Simulation summary

Q: What does HSE give for rhombohedral KNdTe<sub>2</sub> in R-3m?
A: The intrinsic σ/τ along the a axis at 900 K is 0.00013 ×10¹⁸ per Ω m s and the intrinsic electrical conductivity in the c direction divided by the relaxation time at 900 K is 4.4e-05 ×10¹⁸ per Ω m s.

Task: estimate the r²SCAN result for tetragonal FePd<sub>4</sub>Zn in P4/mmm.
Answer: average Bader charge of Fe 0.78 e, average Bader charge of Pd -0.32 e and average Bader charge of Zn 0.52 e

Task: estimate the r²SCAN result for orthorhombic Fe<sub>5</sub>Co<sub>6</sub>Ir in Cmmm.
Answer: Ir local moment 0.82 μ_B

Task: estimate the r²SCAN result for monoclinic Na<sub>2</sub>YInO<sub>4</sub> in P2/m.
Answer: VB1–VB2 splitting 0.00 eV

Task: estimate the r²SCAN result for orthorhombic La<sub>3</sub>Pd<sub>2</sub>In<sub>9</sub> in Immm.
Answer: Bader volume averaged over La sites 24.7 Å3, Bader volume averaged over Pd sites 23.0 Å3 and Bader volume averaged over In sites 25.3 Å3

Q: What does r²SCAN give for orthorhombic MgPd<sub>2</sub>In<sub>3</sub> in Cmcm?
A: The K<sub>0</sub> is 72 GPa.

Task: estimate the GGA-PBEsol result for triclinic PdPt<sub>3</sub>Si<sub>4</sub> in P-1 (-4.5% uniaxial strain along [100]).
Answer: mean atomic volume 14.6 Å^3/atom

Q: What does HSE give for an iron substitutional on potassium (Fe<sub>K</sub>) in cubic cesium potassium antimonide (remark: further charges may be stable)?
A: The E(1+/1−) - E<sub>VBM</sub> is 1.04 eV and the E<sub>CBM</sub> - E(1+/1−) is 0.73 eV.

Task: estimate the r²SCAN result for orthorhombic RuAl<sub>6</sub> in Cmcm.
Answer: ΔE<sub>f</sub> -0.35 eV atom⁻¹

Task: estimate the r2SCAN + SOC result for holes in Sr2Ca2As2O in I4/mmm.
Answer: absolute Seebeck coefficient S(T = 600 K) at doping level N = 1e+18 cm⁻³ 594 uV/K, absolute Seebeck coefficient S(T = 600 K) at doping level N = 1e+19 cm⁻³ 396 uV/K, absolute Seebeck coefficient S(T = 600 K) at doping level N = 1e+20 cm⁻³ 210 uV/K and absolute Seebeck coefficient S(T = 600 K) at doping level N = 1e+21 cm⁻³ 77 uV/K

Task: estimate the r²SCAN result for hexagonal hafnium disilicide in P6<sub>2</sub>22.
Answer: CIELAB lightness 78, a* value -3, CIELAB yellow-blue coordinate b* 2 and chroma C* 4

Q: What does HSE06 + SOC give for mobile holes (h⁺) in tetragonal Sr<sub>2</sub>AlO<sub>3</sub>F in P4/nmm?
A: The maximum power factor per unit relaxation time (PF/τ) at 300 K is 8.7 ×10¹⁰ W/(m K² s), the maximum power factor per unit relaxation time (PF/τ) at 600 K is 16 ×10¹⁰ W/(m K² s) and the maximum power factor per unit relaxation time (PF/τ) at 900 K is 24 ×10¹⁰ W/(m K² s).

Task: estimate the r²SCAN result for NiPd2Pt in P4mm.
Answer: volume scaling exponent of the magnetic moment 0.39 and B 206 GPa

Q: What does r²SCAN give for Y2MgRu2 in P4/mbm?
A: The V<sub>zz</sub>(Ru) is 5.62 ×10²¹ V/m², the η of the EFG at Ru is 0.93, the magnitude of the Ru quadrupole coupling constant is 62.5 MHz and the highest Ru NQR frequency is 16.7 MHz.

Task: estimate the r2SCAN shifted to the HSE06 gap result for rhombohedral AcBiCd<sub>2</sub>O<sub>6</sub> in R3.
Answer: n(E ⊥ c) at 589 nm 2.24 and n<sub>c</sub>(589 nm) 2.18

Task: estimate the r2SCAN + SOC result for orthorhombic LaGaSe<sub>2</sub> in Pmc2<sub>1</sub>.
Answer: r2SCAN E<sub>g</sub> w/ SOC 0.82 eV

Task: estimate the r²SCAN result for cubic AgMnCr<sub>4</sub>S<sub>8</sub> in F-43m.
Answer: volume scaling exponent of the magnetic moment 0.43 and B 89.2 GPa

Task: estimate the r²SCAN result for orthorhombic La<sub>3</sub>SnSi in Cmmm.
Answer: maximum ρλ over the transport axes 48.3 ×10⁻¹⁶ Ω m²

Task: estimate the r²SCAN result for hexagonal Ti<sub>4</sub>ZnC<sub>2</sub>As in P-6m2.
Answer: Bader volume averaged over Ti sites 9.6 Å3, Bader volume averaged over Zn sites 22.3 Å3, Bader volume averaged over C sites 13.4 Å3 and Bader volume averaged over As sites 20.7 Å3

Q: What does r2SCAN+rVV10 give for monoclinic Ba<sub>2</sub>GaGeP in P2<sub>1</sub>/m?
A: The VB1–VB2 splitting is 0.52 eV.

Q: What does HSE06 + SOC give for mobile holes (h⁺) in trigonal AgScP<sub>2</sub>S<sub>6</sub> in P-31c?
A: The maximum power factor per unit relaxation time (PF/τ) at 300 K is 19 ×10¹⁰ W/(m K² s), the maximum power factor per unit relaxation time (PF/τ) at 600 K is 28 ×10¹⁰ W/(m K² s) and the maximum power factor per unit relaxation time (PF/τ) at 900 K is 31 ×10¹⁰ W/(m K² s).

Q: What does r²SCAN give for tetragonal Mg<sub>2</sub>RhZn<sub>6</sub> in P4<sub>2</sub>/mnm?
A: The mean atomic volume is 14.7 Å^3/atom.

Task: estimate the r²SCAN result for hexagonal ZnHf<sub>4</sub>N<sub>3</sub> in P6<sub>3</sub>/mmc.
Answer: DOS at E<sub>F</sub> 0.32 per eV per atom

Q: What does r²SCAN give for Zr2AsN in P63/mmc?
A: The plasma frequency is 3.07 eV, the square root of the mean-square Fermi velocity is 5.81 ×10⁵ m/s, the product of resistivity and mean free path is 31.9 ×10⁻¹⁶ Ω m², the min. plasma freq. is 2.71 eV, the maximum Drude plasma frequency is 3.24 eV and the product of bulk resistivity and mean free path (ρ<sub>0λ</sub>) along the optimal axis is 28.3 ×10⁻¹⁶ Ω m².